Computed values

Ce$_4$Pt$_3$GeIn$_2$ in Amm2 by PET-OMat-S (machine-learned potential) → unit cell volume 471.7 Å³, number of atoms in the cell 20
TaV$_2$Ru in F-43m by LDA → unit cell volume 220.3 Å³, number of atoms in the cell 16
magnesium hafnate (MgHfO$_3$) in R-3 by HSE06+D3 → volume of the conventional unit cell (hexagonal axes) 336.0 Å³, number of atoms in the cell 30
orthorhombic Ag2HgSeI2 in Cmc2_1 by PBEsol → volume of the conventional unit cell (24 atoms) 755.6 Å³
AuGa2 in Fm-3m by r2SCAN → volume of the conventional unit cell 226.9 Å³, number of formula units Z 4
Co$_4$Pt$_3$ in I4/mmm by r2SCAN → volume of the unit cell (Z = 2) 180.2 Å³
HgGeS in Pmmn by r2SCAN+rVV10 → volume of the conventional unit cell 142.6 Å³, number of formula units Z 2, volume per atom 23.76 Å³
BaMg$_2$P$_2$ in I4/mmm by MS2 → unit cell volume (Z = 2) 237.6 Å³, volume per atom 23.76 Å³